DFT (LDA) run on Cd4Se2STe (Pm) finished: unit-cell volume = 219.7 Å³, number of atoms in the cell = 8
DFT-PBEsol run on BaCaZnAu2 (I-4m2) finished: unit cell volume = 253.9 Å³, number of formula units Z = 2
DFT-r2SCAN run on K2InCr2HfSe8 (C2/m) finished: unit cell volume = 785.4 Å³, number of formula units Z = 2
DFT-HSE06 run on antifluorite K2O (Fm-3m) finished: unit cell volume = 261.1 Å³, number of formula units Z = 4, volume per atom = 21.76 Å³
DFT-r2SCAN run on LiCaBi (F-43m) finished: unit cell volume (Z = 4) = 378.8 Å³
revPBE run on LaInSb (I41md) finished: volume of the conventional unit cell (12 atoms) = 392.4 Å³
DFT-r2SCAN run on AgSmSe2 (R-3m) finished: conventional cell volume (hexagonal axes) = 297.3 Å³, number of formula units Z = 3
Hartree-Fock run on TlHF2 (P63/mmc) finished: conventional cell volume = 179.7 Å³, number of formula units Z = 2, volume per atom = 22.46 Å³
DFT-r2SCAN run on HfZn8 (I4/mmm) finished: unit cell volume = 269.2 Å³, number of formula units Z = 2
DFT (LDA) run on TiGe2O6 (C2) finished: volume of the conventional unit cell (Z = 2) = 251.7 Å³
DFT-r2SCAN run on K3Be2PaO6 (P-3m1) finished: unit cell volume (12 atoms) = 193.3 Å³
OFR2 run on Na2InI3 (Immm) finished: volume of the unit cell (12 atoms) = 420.7 Å³
DFT-PBE run on TaW2BP2 (Amm2) finished: volume of the unit cell = 325.0 Å³, number of atoms in the cell = 24
DFT-r2SCAN run on K2PbF2I4 (I4/mmm) finished: unit cell volume = 634.9 Å³, number of formula units Z = 2
DFT-PBEsol run on Ag2CuSn (Pmmn) finished: unit-cell volume (Z = 2) = 134.4 Å³
r2SCAN+rVV10 run on Li3CoS4 (P-43m) finished: volume of the unit cell (Z = 1) = 201.3 Å³
r2SCAN+rVV10 run on Cu2TeI2Br4 (P-1) finished: cell volume V = 273.4 Å³, number of atoms in the cell = 9, volume per atom = 30.38 Å³
DFT-PBEsol run on antifluorite Rb2Se (Fm-3m) finished: cell volume = 503.5 Å³, number of atoms in the cell = 12
rev-vdW-DF2 run on SbBO3 (R3c) finished: cell volume (hexagonal axes) = 402.0 Å³, number of formula units Z = 6, volume per atom = 13.40 Å³
DFT-PBEsol run on Ru3Ag2Co7 (P3m1) finished: volume of the conventional unit cell (12 atoms) = 147.8 Å³
r2SCAN+U run on Rb2FeTiO4 (I-4) finished: conventional cell volume = 273.9 Å³, number of atoms in the cell = 16
DFT-PBE run on CuGe3Te4 (Cmmm) finished: volume of the conventional unit cell = 402.5 Å³, number of atoms in the cell = 16
DFT-PBEsol run on TiCuAl2 (Imm2) finished: conventional cell volume = 117.1 Å³, number of atoms in the cell = 8
PET-OMat-S (machine-learned potential) run on TiVCo2Si2 (P21/m) finished: unit cell volume = 150.4 Å³, number of formula units Z = 2
DFT-HSE06 run on In3Y4Fe2 (P2/m) (remark: doubtful) finished: unit cell volume = 218.1 Å³, number of atoms in the cell = 9, volume per atom = 24.23 Å³
PET-OMat-S (machine-learned potential) run on PtPdCd (C2/m) finished: volume of the unit cell = 201.8 Å³, number of atoms in the cell = 12
MACE-MPA-0 (machine-learned potential) run on Fe3Ni2 (C2/m) finished: volume of the conventional unit cell (Z = 2) = 116.3 Å³
HSEsol run on Ti2Pt3 (C2/m) finished: volume of the unit cell = 148.9 Å³, number of formula units Z = 2
EAM (force field) run on WCu3Ni4 (I4/mmm) finished: volume of the conventional unit cell = 186.5 Å³, number of formula units Z = 2
r2SCAN+D3(BJ)-ATM run on InSb3STe2Se3 (Cm) finished: cell volume V (20 atoms) = 571.2 Å³
DFT-PBEsol run on BaLuCuNiO5 (P4mm) finished: volume of the conventional unit cell (9 atoms) = 106.0 Å³
N12 run on Pd2P4S5O7 (P1) finished: unit-cell volume (Z = 1) = 303.0 Å³